Task: estimate the DFT (r2SCAN) result for CuNiCaAs2 (I-4m2, No. 119).
Answer: unit cell volume 168.8 Å³ and number of formula units Z 2

Task: estimate the AM05 result for α-Sn (Fd-3m).
Answer: unit cell volume 281.8 Å³ and number of atoms in the cell 8

Q: What does PET-MAD-S 1.6 (machine-learned potential) give for Ga2Y2La (Fmmm, No. 69)?
A: The conventional cell volume is 547.7 Å³ and the number of atoms in the cell is 20.

Q: What does r²SCAN+U give for CaCoO2 (I-42d)?
A: The cell volume (16 atoms) is 206.2 Å³ and the volume per atom is 12.89 Å³.

Task: estimate the DFT (r2SCAN) result for NbNi5Zn4 (P4/mmm).
Answer: volume of the unit cell (Z = 1) 120.6 Å³

Task: estimate the DFT (PBE) result for GaCoTb (Pnma, No. 62).
Answer: conventional cell volume 213.4 Å³, number of formula units Z 4 and volume per atom 17.78 Å³

Task: estimate the optPBE-vdW result for Ga2Sc3N5 (I-4m2, No. 119).
Answer: unit-cell volume 270.9 Å³ and number of formula units Z 2

Q: What does B3LYP give for Li2KAs (R3m, No. 160)?
A: The unit cell volume (hexagonal axes, 12 atoms) is 312.1 Å³.

Task: estimate the DFT (PBE) result for Ta5As4 (I4/m, No. 87).
Answer: cell volume 337.4 Å³ and number of atoms in the cell 18

Q: What does DFT (PBEsol) give for Rh4Sc3YTe4 (P-43m, No. 215)?
A: The volume of the unit cell (Z = 1) is 249.6 Å³.

Q: What does r²SCAN+rVV10 give for Al2GaScP4 (P4/mmm, No. 123)?
A: The unit-cell volume (8 atoms) is 135.4 Å³.

Q: What does DFT (PBEsol) give for delafossite AgLuO2?
A: The unit cell volume (hexagonal axes, 12 atoms) is 184.9 Å³ and the volume per atom is 15.41 Å³.

Q: What does DFT (r2SCAN) give for LiFe2Al (I4/mmm)?
A: The cell volume is 99.28 Å³ and the number of atoms in the cell is 8.

Task: estimate the PET-OMat-S (machine-learned potential) result for TlInNd2 (P4/mmm, No. 123).
Answer: volume of the unit cell (4 atoms) 118.0 Å³ and volume per atom 29.49 Å³

Task: estimate the DFT (r2SCAN) result for Zn2RhCa (Cmcm, No. 63).
Answer: cell volume (Z = 4) 300.5 Å³ and volume per atom 18.78 Å³

Task: estimate the DFT (PBEsol) result for PdTa2 (P4/nmm, No. 129).
Answer: conventional cell volume (Z = 2) 99.54 Å³

Q: What does DFT (r2SCAN) give for In12ScCa3 (P4/mmm, No. 123)?
A: The unit cell volume (Z = 1) is 397.4 Å³ and the volume per atom is 24.84 Å³.

Task: estimate the DFT (r2SCAN) result for LiAsP2O7 (P-1).
Answer: volume of the unit cell (22 atoms) 310.6 Å³

Task: estimate the DFT (r2SCAN) result for CsCdZn3As3 (Pmm2).
Answer: cell volume V (Z = 1) 196.6 Å³

Q: What does DFT (PBE) give for Au (Fm-3m, No. 225)?
A: The unit cell volume is 71.45 Å³, the number of atoms in the cell is 4 and the volume per atom is 17.86 Å³.

Task: estimate the optPBE-vdW result for In8CuCoNi2 (P422, No. 89).
Answer: volume of the unit cell (Z = 1) 235.4 Å³

Q: What does DFT (r2SCAN) give for AlBe3Ta2 (P63/mmc, No. 194)?
A: The unit cell volume is 149.9 Å³, the number of formula units Z is 2 and the volume per atom is 12.49 Å³.

Task: estimate the PET-OMAD-S (machine-learned potential) result for GaAl3Mg2S4Se4 (P1, No. 1).
Answer: unit cell volume 326.4 Å³ and number of formula units Z 1

Task: estimate the SevenNet-l3i5 (machine-learned potential) result for SnSc2SiO7 (Cm, No. 8).
Answer: cell volume (Z = 2) 292.9 Å³

Task: estimate the rigid-ion Morse (force field) result for ordered Si0.25Ge0.75O2 (Immm, No. 71).
Answer: unit-cell volume 219.5 Å³, number of atoms in the cell 24 and volume per atom 9.147 Å³

Task: estimate the DFT (r2SCAN) result for Co5MnGe3 (P63/mcm, No. 193).
Answer: unit cell volume (Z = 2) 213.3 Å³

Q: What does vdW-DF3-opt2 give for rock-salt LiBr?
A: The unit-cell volume is 160.2 Å³ and the number of formula units Z is 4.

Task: estimate the DFT (r2SCAN) result for Fe2CoNi (P4/mmm).
Answer: conventional cell volume (4 atoms) 45.72 Å³

Task: estimate the PET-OMat-S (machine-learned potential) result for cubic double perovskite MoFeBa2O6.
Answer: unit cell volume (40 atoms) 557.7 Å³

Q: What does r²SCAN+rVV10 give for SnS (Cmc21, No. 36)?
A: The volume of the unit cell (8 atoms) is 198.9 Å³.

Q: What does PET-OMat-S (machine-learned potential) give for InGaNSb (Pmm2)?
A: The cell volume (Z = 1) is 88.32 Å³.

Task: estimate the PET-MAD-S 1.6 (machine-learned potential) result for Sn2WZrS8 (C2/m, No. 12).
Answer: cell volume 563.5 Å³ and number of atoms in the cell 24